hybrid DFT (HSE06) predicts that cubic Sc3Ga3Al2O12 (Ia-3d) has a calculated E_gap of 5.79 eV.
DFT (r2SCAN) predicts that MgZnSiP3 (Cc) has an atomic volume of 20.6 Å³ per atom.
DFT (PBE) predicts that monoclinic Sr3Ge2N2 (P21/m) has a net spin moment of 0.00 Bohr magnetons per atom.
DFT (r2SCAN) predicts that monoclinic ReNiOs (P21/m) has a mass per unit volume of 18.45 g/cm3, an energy relative to competing phases of 2 meV per atom, a cohesive energy of the solid of 6.85 eV per atom and a DOS(EF) of 0.50 per eV per atom.
DFT (r2SCAN) gives tetragonal Sr2AsF (P4/nmm) a mass per unit volume of 4.48 g/cm3, an energy relative to competing phases of 63 meV per atom and a cohesive energy of the solid of 4.20 eV per atom.
r2SCAN+D3(BJ) gives a sheet of Al2SeS (two layers, turned 180°, Se over S) a binding energy per unit area between the two layers of 0.157 J/m².
DFT (PBEsol) gives zinc-blende ZnSe (+2% biaxial strain in (111), no Poisson relaxation) a mean nearest-neighbour distance of 2.459 Å, a smallest first-neighbour distance of zinc of 2.459 Å and a maximum distance from Zn to its first-shell neighbors of 2.475 Å.
DFT (r2SCAN) predicts that Mg3Ni7B2 (R-3m) has a mass per unit volume of 6.02 g/cm3, an energy relative to competing phases of -18 meV per atom, a cohesive energy of the solid of 4.47 eV per atom and a DOS(EF) of 0.44 per eV per atom.